{"compound": "amorphous Nb0.38Ti0.28W0.18Zr0.16Ox", "method": "r2SCAN with HSE06's shift", "remark": "a learned potential made the glass", "calculated E_Tauc [eV]": 4.024, "RI at 633 nm": 2.188}
{"compound": "YPt2Sn2", "space_group": "P4/nmm", "method": "r2SCAN", "yttrium 4d density of states at the Fermi energy per eV per yttrium atom": 0.81, "platinum 5d density of states at the Fermi energy per eV per platinum atom": 0.31, "tin 5s density of states at the Fermi energy per eV per tin atom": 0.046, "tin 5p density of states at the Fermi energy per eV per tin atom": 0.36}
{"compound": "AgSe2O5", "space_group": "C2/c, monoclinic", "method": "LDA+U", "V/N [Å³ per atom]": 13}
{"compound": "Sr2Pt3O8", "space_group": "R-3m", "method": "r2SCAN", "ab-plane effective electron mass [m0]": 2.3, "effective mass of electrons along the crystallographic c axis [m0]": 2.0}